{"compound": "Ga3CuP2Se2", "space_group": "#115", "method": "PBEsol", "harmonic average of the effective mass of holes over crystal directions [m0]": 0.188, "VRH shear modulus G [GPa]": 39.64, "aggregate Young's modulus Y (VRH) [GPa]": 101.7, "C11 [GPa]": 139.6, "C12 [GPa]": 33.73}
{"compound": "C10H6Cl4CuI2N2", "space_group": "#12", "method": "r2SCAN+rVV10", "energy above the convex hull [meV per atom]": 292, "E_coh per atom [eV per atom]": 4.59, "crystallographic density D_x [g/cm^3]": 2.61, "E_form (SOC) [eV per atom]": -0.069}
{"compound": "C26H32Cl2N4NiO2", "space_group": "#2", "method": "r2SCAN+rVV10", "bulk-to-shear modulus ratio": 2.30, "longitudinal elastic wave velocity (v_l) [km s⁻¹]": 3.95, "speed of sound (transverse waves) [km s⁻¹]": 2.07, "average sound velocity [km s⁻¹]": 2.32, "T_D [K]": 334, "minimum phonon thermal conductivity [W m⁻¹ K⁻¹]": 1.1}
{"compound": "LuOF", "space_group": "#14", "method": "r2SCAN", "crystallographic density D_x [g/cm^3]": 8.74, "E_hull (compound itself excluded from the hull) [meV per atom]": -21, "E_coh per atom [eV per atom]": 6.83}
{"compound": "TiCsS2", "space_group": "#119", "method": "HSE06", "calculated energy band gap [eV]": 1.6}
{"compound": "trigonal Er2O2Se (01-11)/tetragonal CsAgO (110) interface", "method": "r2SCAN+rVV10", "work per unit area to separate the interface into two free surfaces [J/m^2]": 0.550, "shortest nearest-neighbor distance across the interface [Å]": 2.32, "dipole potential step across the interface [eV]": 2.82}
{"compound": "Pd5Zn2As", "space_group": "Pbam", "method": "r2SCAN", "average partial charge on palladium by Bader partitioning [e]": -0.24, "average partial charge on zinc by Bader partitioning [e]": 0.54, "average partial charge on arsenic by Bader partitioning [e]": 0.13}
{"compound": "Ag4PtMg5", "space_group": "#123", "method": "r2SCAN", "calculated energy band gap [eV]": 0.0}
{"compound": "Mg8Ca", "space_group": "#139", "method": "r2SCAN", "CIE 1976 lightness": 94, "CIE 1976 a* coordinate": 0.00, "CIELAB b*": 1, "CIELAB chroma": 1}
{"compound": "Ag2Ga2SeS3", "space_group": "C2", "method": "PBEsol, with the gap widened to HSE06's", "electronic part of the relative permittivity after widening the bandgap to that of HSE06": 6.4, "static permittivity ε_s (HSE06-corrected band gap)": 9.5}
{"compound": "non-crystalline magnesium aluminum titanium silicon oxide (Mg0.55Al0.33Ti0.07Si0.05O1.285)", "method": "a learned potential", "dens. [g/cm^3]": 2.966, "atomic density (N) [atoms/nm³]": 85.781, "average coordination number of the cations": 4.664}
{"compound": "Hf3Te2", "space_group": "#139", "method": "r2SCAN+rVV10", "average Hf vibrational frequency ω_av [cm-1]": 117, "average Te vibrational frequency ω_av [cm-1]": 123}